Calculated properties

Formula	Symmetry	Method	Result
As2 Mg1 Pd6	No. 12	r²SCAN	unit cell volume (18 atoms) 278.3 Å³
Zr2AgAl	Cmmm	r²SCAN	unit cell volume (Z = 2) 154.9 Å³
C3 Si1	No. 44	LDA	unit cell volume (Z = 4) 143.1 Å³
C2 Hf3	No. 194	r²SCAN	unit cell volume (Z = 2) 151.4 Å³
Pt2 Ta1 Te6	No. 12	r²SCAN+D3(BJ)	unit cell volume (18 atoms) 482.6 Å³
Ni6 P4 Ti1	No. 187	SevenNet-l3i5 (machine-learned potential)	unit cell volume 128.6 Å³; number of formula units Z 1
Ga2 O9 Tb4	No. 14	r²SCAN	unit cell volume (60 atoms) 849.6 Å³; volume per atom 14.16 Å³
Co3C (tricobalt carbide)	No. 62	r²SCAN	unit cell volume 144.3 Å³; number of atoms in the cell 16; volume per atom 9.020 Å³
N1 Si1 U3	No. 221	r²SCAN	unit cell volume 98.90 Å³; number of formula units Z 1
Ca2RhCuN	P4/mmm	LDA	unit cell volume 87.09 Å³; number of formula units Z 1
Al1 C1 Mn1 V1	No. 164	r²SCAN	unit cell volume 92.48 Å³; number of formula units Z 2
Al3 Ga2 Ge1 La6	No. 5	HSE	unit cell volume (24 atoms) 689.5 Å³